CaAg (111) (Cmcm) deposited on Te₂SO₇ (110) (Pmn2₁) was studied in r2SCAN+rVV10, where its minimum interfacial distance equals 2.16 Å and its interfacial dipole equals -2.45 eV. Within r2SCAN+rVV10, I4mm Pb2ZrTiO6(100) [perovskite (110)] on Cmc21 Sr2Nb2O7(010) is found to have a minimum interfacial distance of 2.42 Å. Within r2SCAN+rVV10, NdSe (100) (Fm3̄m) deposited on BaZrO₃ (100) (Pm3̄m) is found to have a minimum interfacial distance of 2.74 Å and an interfacial dipole of 0.782 eV. Within r2SCAN+rVV10, ZrN (100) (Fm3̄m) deposited on CdZnTe₂ (001) (P4̄m2) [zincblende (100)] is found to have a minimum interfacial distance of 2.06 Å and an interfacial dipole of -1.47 eV.